PET-OMat-S (machine-learned potential) run on ZnLiBa4 (P4/mmm, No. 123) finished: unit cell volume = 277.7 Å³, number of atoms in the cell = 6
PET-OMat-S (machine-learned potential) run on hcp Ta finished: unit cell volume = 37.53 Å³, number of atoms in the cell = 2
r²SCAN run on Mg2LaPd (Cmcm) finished: volume of the conventional unit cell (Z = 4) = 380.5 Å³, volume per atom = 23.78 Å³
vdW-DF-cx run on NiCl2 (P-3m1) finished: conventional cell volume = 57.19 Å³, number of formula units Z = 1
PET-OMat-S (machine-learned potential) run on Al2GaN3 (Imm2, No. 44) finished: cell volume = 132.1 Å³, number of atoms in the cell = 12
r²SCAN run on W2InN5 (Cc, No. 9) finished: unit cell volume = 428.2 Å³, number of atoms in the cell = 32
HSE06 run on GaBiTeO6 (P312, No. 149) finished: conventional cell volume = 115.3 Å³, number of atoms in the cell = 9, volume per atom = 12.81 Å³
r²SCAN run on AlGa4BeIr6 (P21, No. 4) finished: unit cell volume (24 atoms) = 332.2 Å³
GGA-PBE run on CrAl2CoO6 (Cm, No. 8) finished: unit cell volume (20 atoms) = 198.6 Å³
r²SCAN+D3(BJ) run on ReTaW2S8 (P-6m2, No. 187) finished: cell volume V (12 atoms) = 219.5 Å³, volume per atom = 18.29 Å³
r²SCAN run on Ba2UN3 (Cmme) finished: unit cell volume (24 atoms) = 511.2 Å³
r²SCAN+D3(BJ) run on Al3BN4 (P-43m, No. 215) finished: unit cell volume (Z = 1) = 73.30 Å³, volume per atom = 9.162 Å³
r²SCAN run on MgCu2 (Fd-3m) finished: unit cell volume = 337.2 Å³, number of atoms in the cell = 24, volume per atom = 14.05 Å³
r²SCAN run on ZrN (P63/mmc) finished: cell volume V = 48.29 Å³, number of formula units Z = 2
GGA-PBEsol run on La4CSeS (Imma) finished: volume of the unit cell (Z = 4) = 785.3 Å³, volume per atom = 28.04 Å³
r²SCAN+rVV10 run on SnGaSr (P63/mmc, No. 194) finished: volume of the unit cell = 336.1 Å³, number of formula units Z = 4
r²SCAN+SOC run on Ag2ZnSnS4 (I-4) finished: volume of the conventional unit cell = 367.4 Å³, number of atoms in the cell = 16
MACE-MPA-0 (machine-learned potential) run on ZnCdMg2S4 (Amm2, No. 38) finished: cell volume = 370.2 Å³, number of formula units Z = 2
r²SCAN+D4 run on AsPSe3 (Pnn2, No. 34) finished: unit cell volume = 528.2 Å³, number of atoms in the cell = 20
MACE-MPA-0 (machine-learned potential) run on TaNbC2 (P-6m2) finished: cell volume V = 93.68 Å³, number of formula units Z = 2, volume per atom = 11.71 Å³
LAK run on Nb2C (P-3m1, No. 164) finished: unit cell volume (3 atoms) = 43.54 Å³
GGA-PBEsol run on LiSbS3 (R3c) finished: volume of the conventional unit cell (hexagonal axes, 30 atoms) = 593.0 Å³
r²SCAN run on CsCl-type MoTa finished: unit-cell volume = 33.24 Å³, number of atoms in the cell = 2
r²SCAN+U run on MnRa2Ge2O7 (P-421m, No. 113) finished: conventional cell volume = 420.7 Å³, number of formula units Z = 2
HSE03 run on FeRh4La2Sb3 (P-4m2, No. 115) finished: unit cell volume = 207.1 Å³, number of formula units Z = 1
HSE06 run on TcEuH8 (I4mm, No. 107) finished: unit cell volume (Z = 2) = 191.6 Å³, volume per atom = 9.580 Å³
PET-OMAD-S (machine-learned potential) run on MoTa6 (R-3, No. 148) finished: unit cell volume (hexagonal axes, 21 atoms) = 363.1 Å³
GGA-PBEsol run on ZnBeTe2 (P-4m2, No. 115) finished: cell volume = 99.76 Å³, number of formula units Z = 1
HSEsol run on FeKO2 (Pbca, No. 61) finished: cell volume (Z = 16) = 972.8 Å³, volume per atom = 15.20 Å³
GGA-PBEsol run on CuNb (P63/mmc, No. 194) finished: unit cell volume = 64.05 Å³, number of atoms in the cell = 4
r²SCAN run on Y4P3Se (Pm-3m) finished: unit-cell volume (8 atoms) = 184.6 Å³, volume per atom = 23.07 Å³
r²SCAN+rVV10 run on NbRuNa2O6 (R-3, No. 148) finished: unit cell volume (hexagonal axes) = 739.2 Å³, number of atoms in the cell = 60